First-principles data

With PBEsol, we obtain for a slab cut parallel to the (110) plane of Ta3Pt4 (ca. 7 Å thick, outermost tantalum exchanged for molybdenum) a work function of 4.96 eV.
Calculations on TaV2N3 [No. 123] with HSE06 (remark: without LO-TO splitting) yield a highest zone-center phonon frequency of 707 cm⁻¹.
With r²SCAN, we obtain for Hf3Ni2Ru [No. 123] a mean Bader basin volume (Hf) of 13.8 Å³, a mean Bader basin volume (Ni) of 17.5 Å³ and a mean Bader basin volume (Ru) of 20.7 Å³.
Calculations on magnesium replacing gallium (MgGa) in Ca3Ga2N4 [No. 15] with r2SCAN with HSE06 band edges (remark: further charges may be stable) yield a unpaired electrons (charge 0) of 1 and a unpaired electrons (charge -1) of 0.00.